[DFT (r2SCAN)] FeTa₁₄W (space group Cmmm, no. 65): conventional cell volume (32 atoms) = 558.7 Å³
[MACE-MPA-0 (machine-learned potential)] PZT 50/50 (space group I4/m, no. 87): unit cell volume = 271.0 Å³, number of atoms in the cell = 20
[DFT-LDA] LiPbAlAs2 (space group Pmmm): volume of the unit cell (5 atoms) = 121.5 Å³
[DFT (r2SCAN)] Ga₂YZn₂ (space group Fmmm, no. 69): unit cell volume = 358.1 Å³, number of formula units Z = 4
[hybrid DFT (HSE06)] As₃Na₅Si (space group P2₁/c, no. 14): unit-cell volume (Z = 4) = 823.7 Å³
[r²SCAN+rVV10] LiS₆Sc₂Zn₃ (space group P3m1, no. 156): volume of the unit cell = 222.6 Å³, number of formula units Z = 1
[DFT (PBEsol)] BaGa₂In₂O₁₀Sr₃ (space group P1, no. 1): unit-cell volume = 266.5 Å³, number of formula units Z = 1, volume per atom = 14.80 Å³
[r²SCAN+D4] Bi₃Cl₃MoO₆ (space group P2₁/m, no. 11): conventional cell volume (Z = 2) = 449.0 Å³, volume per atom = 17.27 Å³
[rev-vdW-DF2] Hf₂S₂Se₄Ta (space group P3m1, no. 156): unit cell volume = 205.1 Å³, number of formula units Z = 1
[MACE-MPA-0 (machine-learned potential)] N₃TaZn₂ (space group Cmc2₁, no. 36): unit-cell volume (Z = 4) = 310.2 Å³, volume per atom = 12.93 Å³
[DFT (PBEsol)] BiO₆Sn₂Ta (space group Amm2, no. 38): cell volume = 323.1 Å³, number of formula units Z = 2
[PBE+D3] O₂SnZn (space group P4mm, no. 99): unit cell volume = 68.19 Å³, number of atoms in the cell = 4